Formula, Symmetry, Theory, Resistivity ρ at 300 K [μΩ-cm]
hexagonal WNiP₂, "P6₃/mmc, no. 194", PBEsol + SOC, 24.0
CuAg, P-6m2, r²SCAN, 3.9
tetragonal Zr₄TiGa, "P4/mmm, no. 123", PBEsol, 65.7
MoSi2-type Ti₂Pd, "I4/mmm, no. 139", r²SCAN, 15.5